First-principles data

[r2SCAN] hexagonal SrHgSn (P63mc, No. 186): unit cell volume = 175.5 Å³, number of formula units Z = 2
[r2SCAN+rVV10] orthorhombic WMoS4 (Amm2, No. 38): unit cell volume (12 atoms) = 220.6 Å³, volume per atom = 18.38 Å³
[r2SCAN] Cs2Ag2GeS4 (P2/c): unit cell volume = 538.4 Å³, number of atoms in the cell = 18, volume per atom = 29.91 Å³
[r2SCAN+rVV10] RhAu3Sb2 (P2/m): unit cell volume (Z = 13) = 1544 Å³
[r2SCAN] RuWPtAl (F-43m): unit cell volume (16 atoms) = 237.0 Å³, volume per atom = 14.81 Å³
[r2SCAN] monoclinic BaPdGa (P21/c, No. 14): unit cell volume = 328.6 Å³, number of atoms in the cell = 12
[r2SCAN] Mn2O3 (Ia-3): unit cell volume = 835.6 Å³, number of formula units Z = 16, volume per atom = 10.44 Å³
[OFR2] orthorhombic FePd5 (Cmmm, No. 65): unit cell volume = 171.5 Å³, number of atoms in the cell = 12
[r2SCAN] Sc3MgPd4 (R-3m): unit cell volume (hexagonal axes, Z = 3) = 417.1 Å³, volume per atom = 17.38 Å³
[MACE-MPA-0 (machine-learned potential)] TaNbRe2 (C2/m): unit cell volume (8 atoms) = 130.3 Å³
[r2SCAN] orthorhombic CaTa2O6 (Pbcn, No. 60): unit cell volume (36 atoms) = 454.0 Å³
[r2SCAN] monoclinic La8In (C2/m, No. 12): unit cell volume (18 atoms) = 629.3 Å³, volume per atom = 34.96 Å³
[r2SCAN] hexagonal Ta2Ga (P63/mmc, No. 194): unit cell volume = 100.6 Å³, number of formula units Z = 2
[PBEsol] MgZr3C (Pm-3m): unit cell volume (Z = 1) = 94.60 Å³
[MACE-MPA-0 (machine-learned potential)] cubic VCr2 (Fd-3m, No. 227): unit cell volume = 301.3 Å³, number of atoms in the cell = 24
[optB88-vdW] tetragonal AgAuCdSiSe4 (I-4, No. 82): unit cell volume = 428.6 Å³, number of formula units Z = 2
[PET-OMat-S+D3(BJ) (machine-learned potential)] monoclinic SbS2 (C2/c, No. 15): unit cell volume (Z = 8) = 545.2 Å³
[PET-MAD-S 1.6 (machine-learned potential)] tetragonal SrSiN2 (I-42d, No. 122): unit cell volume (Z = 4) = 209.5 Å³
[r2SCAN] tetragonal Na2MoO4 (I-42d, No. 122): unit cell volume = 468.2 Å³, number of atoms in the cell = 28, volume per atom = 16.72 Å³
[r2SCAN] rhombohedral AgVO3 (R-3, No. 148): unit cell volume (hexagonal axes) = 356.0 Å³, number of formula units Z = 6, volume per atom = 11.87 Å³
[r2SCAN] hexagonal YCuZn (P-6m2, No. 187): unit cell volume (3 atoms) = 57.60 Å³, volume per atom = 19.20 Å³
[r2SCAN] monoclinic Ta6C5 (C2/m, No. 12): unit cell volume (Z = 2) = 264.4 Å³, volume per atom = 12.02 Å³
[PET-MAD-S 1.6 (machine-learned potential)] trigonal TaZr2Si3C6 (P3m1, No. 156): unit cell volume = 155.5 Å³, number of atoms in the cell = 12, volume per atom = 12.96 Å³
[r2SCAN] hexagonal NaSb3O8 (P-62m, No. 189): unit cell volume = 133.9 Å³, number of atoms in the cell = 12, volume per atom = 11.16 Å³